Simulation summary

Task: estimate the r²SCAN result for Cm$_6$HfO$_{12}$ (R-3) (remark: without LO-TO splitting).
Answer: maximum zone-center phonon frequency (no LO-TO splitting) 675 cm^-1

Task: estimate the r2SCAN+U result for CrMnCa$_2$N$_4$ (Pmmn) (remark: has imaginary modes; without LO-TO splitting).
Answer: maximum zone-center phonon frequency (no LO-TO splitting) 889 cm^-1

Q: What does r2SCAN+U give for Sn$_2$MnSbO$_8$ (Cmmm) (remark: without LO-TO splitting)?
A: The maximum zone-center phonon frequency (no LO-TO splitting) is 793 cm^-1.

Q: What does HSE12s give for VCrB2 (Amm2) (at 10 GPa) (remark: without LO-TO splitting)?
A: The maximum zone-center phonon frequency (no LO-TO splitting) is 841 cm^-1.

Q: What does SevenNet-0 (machine-learned potential) give for PdSbAs (Pmn21) (remark: doubtful: it relaxed to a cell whose proportions differ from the given one's by over 8%; without LO-TO splitting)?
A: The maximum zone-center phonon frequency (no LO-TO splitting) is 187 cm^-1.

Task: estimate the GGA-PBEsol result for AgAuSrBa (F-43m) (remark: without LO-TO splitting).
Answer: maximum zone-center phonon frequency (no LO-TO splitting) 108 cm^-1

Q: What does WC give for Tl2SiCl6 (Fm-3m) (remark: without LO-TO splitting)?
A: The maximum zone-center phonon frequency (no LO-TO splitting) is 423 cm^-1.

Q: What does r²SCAN give for Mo$_2$Sr$_5$N$_7$ (P-1) (remark: without LO-TO splitting)?
A: The maximum zone-center phonon frequency (no LO-TO splitting) is 869 cm^-1.

Q: What does r²SCAN give for Ti$_3$Bi$_2$Sm$_2$O$_{12}$ (I4/mmm) (remark: has imaginary modes; without LO-TO splitting)?
A: The maximum zone-center phonon frequency (no LO-TO splitting) is 839 cm^-1.

Q: What does MACE-MPA-0 (machine-learned potential) give for Ru$_{21}$B$_6$Sn$_2$ (Fm-3m) (remark: without LO-TO splitting)?
A: The maximum zone-center phonon frequency (no LO-TO splitting) is 409 cm^-1.

Q: What does r²SCAN give for InCdRbBr$_6$ (P312) (remark: without LO-TO splitting)?
A: The maximum zone-center phonon frequency (no LO-TO splitting) is 185 cm^-1.

Q: What does r2SCAN+U give for CrAlSc$_2$O$_6$ (R3) (remark: without LO-TO splitting)?
A: The maximum zone-center phonon frequency (no LO-TO splitting) is 699 cm^-1.